Calculated properties

[DFT (r2SCAN)] orthorhombic YbSi (Cmcm, no. 63): unit cell volume = 183.2 Å³, number of atoms in the cell = 8, volume per atom = 22.89 Å³
[r2SCAN+D3(BJ)-ATM] orthorhombic BaSO4 (Pnma, no. 62): unit cell volume (24 atoms) = 344.5 Å³
[rVV10] orthorhombic Sc2SeO5 (Aem2, no. 39): volume of the unit cell = 814.7 Å³, number of formula units Z = 8
[r2SCAN+D3(BJ)] C7H6Cl4N2O2 (Cc): unit-cell volume (84 atoms) = 1091 Å³
[MACE-MPA-0 (machine-learned potential)] orthorhombic Ti2PbBaO6 (Pmm2, no. 25) (remark: doubtful: it relaxed to a cell whose proportions differ from the given one's by over 8%): volume of the conventional unit cell (Z = 1) = 139.3 Å³
[DFT (PBE)] Nb2Se5 (I4/mmm): unit cell volume = 565.4 Å³, number of atoms in the cell = 14, volume per atom = 40.38 Å³
[SevenNet-0 (machine-learned potential)] trigonal PtNiSb2 (P-3m1, no. 164): unit cell volume (Z = 1) = 79.15 Å³
[r2SCAN+rVV10] trigonal SnSO8Se (P-3, no. 147): unit cell volume = 289.3 Å³, number of atoms in the cell = 22
[DFT (r2SCAN)] tetragonal NiFe2W (P4/mmm, no. 123): volume of the conventional unit cell = 47.44 Å³, number of atoms in the cell = 4
[r2SCAN+rVV10] tetragonal Tl5Se2I (I4/mcm, no. 140): cell volume (Z = 4) = 1017 Å³
[rigid-ion Morse (force field)] rutile GeO2: volume of the conventional unit cell = 56.42 Å³, number of formula units Z = 2
[DFT (PBEsol)] Ta3WS6 (R3): cell volume V (hexagonal axes, Z = 3) = 512.4 Å³
[DFT (r2SCAN)] monoclinic Hf2ZrO6 (Cm, no. 8): volume of the conventional unit cell = 235.1 Å³, number of formula units Z = 2
[DFT (r2SCAN)] tetragonal Fe2MgY2 (P4/mbm, no. 127): unit cell volume = 219.1 Å³, number of formula units Z = 2
[optB88-vdW] trigonal CdPb2S2Se (P-3m1, no. 164): volume of the unit cell (6 atoms) = 153.6 Å³
[MACE-MPA-0 (machine-learned potential)] Sr2TiBiO6 (R-3): cell volume (hexagonal axes) = 425.9 Å³, number of formula units Z = 3
[r2SCAN+D4] orthorhombic Sc2La2TeSe5 (Amm2, no. 38): unit cell volume = 521.6 Å³, number of formula units Z = 2, volume per atom = 26.08 Å³
[DFT (r2SCAN)] triclinic C4H24F12N12Zr2 (P-1, no. 2) (remark: doubtful: the cell may not be fully relaxed): unit cell volume (Z = 1) = 560.5 Å³
[PET-OMat-S (machine-learned potential)] orthorhombic NbTa2VO8 (Imm2, no. 44): unit cell volume (Z = 2) = 289.0 Å³
[PET-MAD-S 1.6 (machine-learned potential)] Sn2SSe (Pmn21): volume of the conventional unit cell = 214.1 Å³, number of formula units Z = 2
[DFT (r2SCAN)] monoclinic IrCaB (C2/m, no. 12): conventional cell volume = 430.6 Å³, number of atoms in the cell = 24
[MACE-MPA-0 (machine-learned potential)] monoclinic Al3Sc2YN6 (Cm, no. 8): unit cell volume = 316.4 Å³, number of atoms in the cell = 24
[DFT (PBE)] ilmenite-type BiNaO3: unit-cell volume (hexagonal axes, 30 atoms) = 453.6 Å³, volume per atom = 15.12 Å³
[DFT (r2SCAN)] monoclinic Mg8Sc2Y (C2/m, no. 12): cell volume V = 523.4 Å³, number of formula units Z = 2
[DFT (r2SCAN)] tetragonal Nb5Se4 (I4/m, no. 87): conventional cell volume = 340.9 Å³, number of atoms in the cell = 18
[DFT (PBEsol)] RuFe3Si4 (R3): unit-cell volume (hexagonal axes, 24 atoms) = 270.8 Å³
[r2SCAN+rVV10] RaZnSbP (P4/nmm): volume of the unit cell = 218.3 Å³, number of atoms in the cell = 8, volume per atom = 27.29 Å³
[hybrid DFT (HSE06)] orthorhombic GaAl3Ag4Sc4 (Imm2, no. 44): unit cell volume = 453.5 Å³, number of formula units Z = 2
[DFT (PBE)] tetragonal Pd4RuV10 (P4_2/mnm, no. 136): conventional cell volume = 422.7 Å³, number of formula units Z = 2
[hybrid DFT (HSE06)] LaYO2(O2) (Cm): conventional cell volume = 168.7 Å³, number of atoms in the cell = 12
[r2SCAN+rVV10] β-Sn (I41/amd): unit cell volume (4 atoms) = 108.5 Å³
[DFT (r2SCAN)] tetragonal W4Nb2Ta7NaSe2 (P4/mmm, no. 123): unit cell volume (Z = 1) = 283.0 Å³